Computed values

La₄RhPt₂ [C2/m]; r2SCAN; Fermi-level DOS including spin-orbit effects: 0.76 per eV per atom; E_coh with spin-orbit coupling: 5.35 eV per atom
CsMo3Se3 [P63/m]; HSE06 + SOC; Sa (undoped, 300 K): 26 μV K⁻¹; Sa (undoped, 600 K): -1 μV K⁻¹; Sa (undoped, 900 K): -102 μV K⁻¹; Seebeck coefficient along c at zero doping and T = 300 K: -1 μV K⁻¹; Seebeck coefficient along c at zero doping and T = 600 K: -3 μV K⁻¹; Seebeck coefficient along c at zero doping and T = 900 K: -4 μV K⁻¹
C₁₆H₁₂I₂N₄ [P2₁/c]; r2SCAN+rVV10; me*[001]: 10 m_0; electron effective mass along b: 13 m_0
FeAl₂O₄ [P1]; r2SCAN+U; heat of formation: -2.8 eV per atom; vs lab value: FeAl2O4 (Fd-3m): formation enthalpy = -470 kcal/mol (298 K)
BaGa [P-1]; r2SCAN; C44: 21.4 GPa; C55: 12.6 GPa; C66: 14.8 GPa; C14: 8.4 GPa; C15: 0.1 GPa; C16: -3.4 GPa
In3TaSe4 [I-43m]; B3LYP (remark: without LO-TO splitting); highest Γ-point phonon frequency: 269 cm^-1
ordered Ga₀.₅Al₀.₅BO₃ [R-3], at 600 K; r2SCAN; third-order anharmonic force in classically sampled thermal configurations as a percent of the harmonic force: 16; percentage contribution of four-phonon processes to the scattering of heat-carrying phonons: 6; percent of lattice heat conduction due to interband phonon tunneling: 7
CsHoCdTe₃ [Cmcm]; r2SCAN+rVV10 and r2SCAN; frequency of the strongest IR mode: 96 cm^-1; IIR of the strongest band: 251 km/mol; infrared intensity sum: 720 km/mol; frequency of the highest polar LO mode: 175 cm^-1
Sb₃OS₃ [P6₃/m]; r2SCAN+rVV10; volume per atom: 24 Å³/atom
Sc₄MgAl₃ [P4/mmm]; r2SCAN; Fermi-level DOS projected onto Sc 3d orbitals (per eV per Sc atom): 0.83; Fermi-level DOS projected onto Al 3p orbitals (per eV per Al atom): 0.15
TlBa₂YO₅ [Cmc2₁]; r2SCAN; E_hull: 27 meV per atom; E_coh: 5.28 eV per atom; theoretical density: 7.05 g cm⁻³; formation enthalpy with spin-orbit coupling: -2.551 eV per atom
MgZn2MnS4 [I-42m]; r2SCAN and HSE06; C11: 87.9 GPa; C12: 58.8 GPa; C13: 58.9 GPa; C33: 93.4 GPa; C44: 34.8 GPa; C66: 38.3 GPa